DFT results

| formula | symmetry | theory | result |
|---|---|---|---|
| monoclinic Pt$_2$Ge$_5$ | C2/c | DFT (r2SCAN) | volume of the conventional unit cell (28 atoms) 497.3 Å³; volume per atom 17.76 Å³ |
| B2 IrAl | Pm$\bar{3}$m | MACE-MPA-0 (machine-learned potential) | cell volume (2 atoms) 27.26 Å³; volume per atom 13.63 Å³ |
| trigonal AlZnNi$_4$Ti$_2$ | P$\bar{3}$m1 | hybrid DFT (HSE06) | unit cell volume (Z = 1) 104.0 Å³; volume per atom 13.00 Å³ |
| rhombohedral Ca$_2$N | R$\bar{3}$m | HSEsol | conventional cell volume (hexagonal axes) 211.2 Å³; number of formula units Z 3 |
| trigonal Sn$_2$ZrSr$_3$O$_9$ | P$\bar{3}$m1 | SevenNet-0 (machine-learned potential) | cell volume (15 atoms) 213.1 Å³ |
| rhombohedral AlIrSr$_2$ | R3m | r²SCAN+rVV10 | unit cell volume (hexagonal axes) 391.7 Å³; number of atoms in the cell 12 |
| Mg2Pt3Ga | R-3m | DFT (r2SCAN) | unit cell volume (hexagonal axes) 298.6 Å³; number of atoms in the cell 18 |
| monoclinic PbZn$_2$SrTeSe$_3$ | Pm | DFT (r2SCAN) | cell volume V 231.0 Å³; number of atoms in the cell 8 |
| Hg2SeTe | P3m1 | RPBE | unit cell volume 142.0 Å³; number of formula units Z 1 |
| orthorhombic CaLiP | Pnma | optB86b-vdW | cell volume V 224.2 Å³; number of atoms in the cell 12 |
| LuAgS2 | P3m1 | hybrid DFT (HSE06) | volume of the conventional unit cell (Z = 1) 91.12 Å³ |
| tetragonal Co$_3$Mn | P4/mmm | DFT (r2SCAN) | unit-cell volume 46.36 Å³; number of formula units Z 1 |
| tetragonal SnPbCa$_2$O$_6$ | I4/m | PET-OMat-S (machine-learned potential) | unit cell volume 275.6 Å³; number of atoms in the cell 20 |
| monoclinic VBe$_2$O$_3$F$_3$ | C2 | DFT (r2SCAN) | conventional cell volume (36 atoms) 448.9 Å³ |
| trigonal Al$_2$Ga$_4$AsSb$_5$ | P3m1 | r²SCAN+rVV10+SOC | unit cell volume 332.6 Å³; number of atoms in the cell 12 |
| 4H-ZnS | P63mc | DFT (r2SCAN) | conventional cell volume 156.5 Å³; number of formula units Z 4 |
| Ba4Nb2O9 | P63/m | DFT (r2SCAN) | volume of the unit cell 531.3 Å³; number of formula units Z 2; volume per atom 17.71 Å³ |
| tetragonal Al$_3$Mn$_2$Ru | P4/mmm | DFT (PBEsol) | unit-cell volume (Z = 1) 76.91 Å³ |
| rhombohedral PdLi$_2$Br$_6$ | R$\bar{3}$ | r²SCAN+D3(BJ) | unit cell volume (hexagonal axes) 665.6 Å³; number of atoms in the cell 27; volume per atom 24.65 Å³ |
| hexagonal PtCaO$_3$ | P6$_3$/mmc | DFT (PBEsol) | unit-cell volume 129.9 Å³; number of formula units Z 2 |
| cubic ZrOS | F$\bar{4}$3m | MACE-MPA-0 (machine-learned potential) | cell volume 192.7 Å³; number of atoms in the cell 12; volume per atom 16.06 Å³ |
| tetragonal Al$_2$AuTi$_3$ | P4/mmm | r²SCAN+SOC | unit cell volume 97.11 Å³; number of formula units Z 1 |
| cubic W$_2$TaTi | F$\bar{4}$3m | vdW-DF3-opt2 | unit cell volume 260.1 Å³; number of formula units Z 4 |
| monoclinic CoCsO$_2$ | C2 | r²SCAN+U | unit cell volume (Z = 8) 605.8 Å³ |
| HfZr3Pt4Al2Bi2 | C2 | PET-MAD-S 1.6 (machine-learned potential) | volume of the conventional unit cell 513.5 Å³; number of atoms in the cell 24 |
| monoclinic TiAl$_2$ZnN$_4$ | Pc | DFT (r2SCAN) | cell volume V (Z = 2) 178.7 Å³ |
| Ru4IrNiAl4 | P4mm | SevenNet-0 (machine-learned potential) | unit-cell volume 134.0 Å³; number of formula units Z 1 |
| Ba4As2Se | Fd-3m | DFT (r2SCAN) | unit-cell volume 2570 Å³; number of atoms in the cell 56; volume per atom 45.89 Å³ |
| monoclinic C$_2$H$_2$N$_6$ | P2$_1$/c | r²SCAN+rVV10 | conventional cell volume (Z = 2) 187.0 Å³ |
| triclinic In$_3$Sr$_8$ | P$\bar{1}$ | DFT (r2SCAN) | unit cell volume 899.6 Å³; number of atoms in the cell 22 |
| tetragonal Ag$_2$Pd$_8$As | P4/mmm | DFT (r2SCAN) | unit cell volume (11 atoms) 173.4 Å³ |
| tetragonal Co$_8$Fe | I4/mmm | MEAM (force field) | volume of the conventional unit cell 201.1 Å³; number of atoms in the cell 18 |